First-principles data

Compound & Space group & Functional & Remark & Magnetic moment per formula unit [μB] \\
\hline
orthorhombic AlPt2Tb & Pnma, No. 62 & DFT-r2SCAN & 4f moments left out & 0.00 \\
tetragonal PdNiNa2F6 & I4/m, No. 87 & DFT-PBE & - & 0.00 \\
tetragonal CoFeTi2Sb2 & I-42d, No. 122 & DFT-PBEsol & - & 0.88 \\
Mn2TiV2O8 & P21/c & DFT-r2SCAN & - & 0.00 \\
Li7SiF3 & P4/mmm & DFT-r2SCAN & - & 0.00 \\
orthorhombic Ga4IrRhEr2 & Amm2, No. 38 & DFT-r2SCAN & 4f moments left out & 0.00 \\
trigonal Ca2SrSb2 & P-3m1, No. 164 & r2SCAN+rVV10 & - & 0.00 \\
monoclinic AuCuCs2Se6 & C2, No. 5 & r2SCAN+rVV10 & - & 0.00 \\